r²SCAN, for the best-conducting or the mean polarisation predicts that orthorhombic SrCuO2 has a threshold energy for interband transitions to give ε″ = 1 (most conductive or averaged polarisation) of 3.32 eV and an energy of the lowest-lying plasmon mode for the most conducting or the mean polarization of 2.81 eV.